Calculated properties

According to PBEsol+DMFT at 600 K, Cr1 O5 P1 (Pnma, No. 62) (double counting: following, kelvin: 600) has a magnetic-ion contribution to the states at the poorer edge of that gap of 61 %.